Calculated properties

r2SCAN predicts that LiTlC<sub>4</sub>O<sub>4</sub> in I-4, #82 has a volume of the unit cell (20 atoms) of 285.2 Å³.

r2SCAN predicts that NaScSnO<sub>4</sub> in Pmc2<sub>1</sub>, #26 has a cell volume (28 atoms) of 333.5 Å³ and a volume per atom of 11.91 Å³.